Simulation summary

r2SCAN meta-GGA gives Co6Ga5Nb (space group Cmmm) a minimum Co–Ga interatomic distance of 2.49 Å and a minimum Nb–Co interatomic distance of 2.54 Å. r2SCAN meta-GGA gives Tl2Cu(SO4)2·6H2O (space group P21/c) a minimum H–O interatomic distance of 0.98 Å, a minimum S–O interatomic distance of 1.48 Å, a minimum Cu–O interatomic distance of 1.95 Å and a minimum Tl–O interatomic distance of 2.86 Å. r2SCAN meta-GGA predicts that As4Cu3La2Pd (space group P-4m2) has a minimum Cu–As interatomic distance of 2.39 Å, a minimum Pd–As interatomic distance of 2.57 Å and a minimum La–As interatomic distance of 3.27 Å. r²SCAN+rVV10 gives K3Na3MgBr8 (space group R-3m) a minimum Mg–Br interatomic distance of 2.72 Å, a minimum Na–Br interatomic distance of 2.96 Å and a minimum K–Br interatomic distance of 3.21 Å. r²SCAN+rVV10 predicts that Cs2S4Te (space group C2/m) has a shortest S–S distance of 2.07 Å, a minimum Te–S interatomic distance of 2.72 Å and a minimum Cs–S interatomic distance of 3.54 Å. r²SCAN+rVV10 gives ISSb (space group Pnma) a minimum Sb–S interatomic distance of 2.49 Å and a minimum Sb–I interatomic distance of 3.11 Å. r2SCAN meta-GGA predicts that Ca2Mg3Pt2Ga (space group Cm) has a minimum Pt–Ga interatomic distance of 2.62 Å, a minimum Mg–Pt interatomic distance of 2.66 Å and a minimum Ca–Pt interatomic distance of 2.93 Å. r²SCAN+rVV10 predicts that I3LiNa2 (space group Immm) has a minimum Li–I interatomic distance of 3.03 Å and a minimum Na–I interatomic distance of 3.14 Å.